Calculated properties

At the r²SCAN+rVV10 level, the (21-31) surface of Tl4ZrTe4 in R-3 shows a surface energy of 0.29 J/m2.
At the HSE06 with spin–orbit coupling level, Bi2Te2S in P21/m shows a undoped Seebeck coefficient (third, 300 K) of -34 μV/K, a undoped Seebeck coefficient (third, 600 K) of -9 μV/K and a undoped Seebeck coefficient (third, 900 K) of 27 μV/K.